With r²SCAN, we obtain for LaRuPdSi₂ in I4̄m2 a worst-axis resistivity scaling figure of merit ρ0 × λ of 20.5 ×10⁻¹⁶ Ω m².
Calculations on Zr6InC in R-3 with r²SCAN yield a worst-axis resistivity scaling figure of merit ρ0 × λ of 32.0 ×10⁻¹⁶ Ω m² and a spin polarization of the current of 27 %.
Calculations on IrPd₂Al₄ in Cmmm with r²SCAN yield a worst-axis resistivity scaling figure of merit ρ0 × λ of 18.4 ×10⁻¹⁶ Ω m².
Calculations on ErPtAs in P6₃/mmc with r²SCAN yield a worst-axis resistivity scaling figure of merit ρ0 × λ of 45.8 ×10⁻¹⁶ Ω m².
With r²SCAN, we obtain for Mg₈Rh₂Bi₃ in Cmmm a worst-axis resistivity scaling figure of merit ρ0 × λ of 57.9 ×10⁻¹⁶ Ω m².
Calculations on BaMgAg in P6̄2m with r²SCAN yield a worst-axis resistivity scaling figure of merit ρ0 × λ of 29.3 ×10⁻¹⁶ Ω m².
Calculations on La₂Co₄InGe₃ in P4̄m2 with r²SCAN yield a worst-axis resistivity scaling figure of merit ρ0 × λ of 28.5 ×10⁻¹⁶ Ω m² and a spin polarization of the current of 2 %.
Calculations on WMnB in Pmma with r²SCAN yield a worst-axis resistivity scaling figure of merit ρ0 × λ of 27.5 ×10⁻¹⁶ Ω m².
With r²SCAN, we obtain for Rh₃IrGe₄ in Pm a worst-axis resistivity scaling figure of merit ρ0 × λ of 31.0 ×10⁻¹⁶ Ω m².
Calculations on La₃Pd₃Zn₈ in Immm with r²SCAN yield a worst-axis resistivity scaling figure of merit ρ0 × λ of 22.7 ×10⁻¹⁶ Ω m².
With r²SCAN, we obtain for Ca2Ag2Al in C2/m a worst-axis resistivity scaling figure of merit ρ0 × λ of 25.8 ×10⁻¹⁶ Ω m².
With r²SCAN, we obtain for Sc₅Pd₉Si₇ in P6̄ a worst-axis resistivity scaling figure of merit ρ0 × λ of 73.5 ×10⁻¹⁶ Ω m².
With r²SCAN, we obtain for Zr₆ON₂ in Pnnm a worst-axis resistivity scaling figure of merit ρ0 × λ of 36.0 ×10⁻¹⁶ Ω m².
Calculations on La₂PtCu₂ in C2/m with r²SCAN yield a worst-axis resistivity scaling figure of merit ρ0 × λ of 27.3 ×10⁻¹⁶ Ω m².
With r²SCAN, we obtain for Mg₃Zn₂Ga₄ in C2/m a worst-axis resistivity scaling figure of merit ρ0 × λ of 16.3 ×10⁻¹⁶ Ω m².
Calculations on Zr₆CoSi₂ in P6̄2m with r²SCAN yield a worst-axis resistivity scaling figure of merit ρ0 × λ of 19.1 ×10⁻¹⁶ Ω m².
With r²SCAN, we obtain for Mg₁₃Pt₂ in P1̄ a worst-axis resistivity scaling figure of merit ρ0 × λ of 20.1 ×10⁻¹⁶ Ω m².
With r²SCAN, we obtain for Sr₂Ir₁₂Si₇ in P3̄ a worst-axis resistivity scaling figure of merit ρ0 × λ of 47.3 ×10⁻¹⁶ Ω m².
Calculations on Ir₃Bi₂S₂ in C2/m with r²SCAN yield a worst-axis resistivity scaling figure of merit ρ0 × λ of 37.6 ×10⁻¹⁶ Ω m².
With r²SCAN, we obtain for Rh2ZnSn4 in R-3m a worst-axis resistivity scaling figure of merit ρ0 × λ of 31.6 ×10⁻¹⁶ Ω m².
With r²SCAN, we obtain for Y₂Co₂In in Immm a worst-axis resistivity scaling figure of merit ρ0 × λ of 18.8 ×10⁻¹⁶ Ω m² and a spin polarization of the current of 30 %.
Calculations on CaIrInSn in Amm2 with r²SCAN yield a worst-axis resistivity scaling figure of merit ρ0 × λ of 27.2 ×10⁻¹⁶ Ω m².
Calculations on Mg₆PdSn₂ in P6̄2m with r²SCAN yield a worst-axis resistivity scaling figure of merit ρ0 × λ of 25.5 ×10⁻¹⁶ Ω m².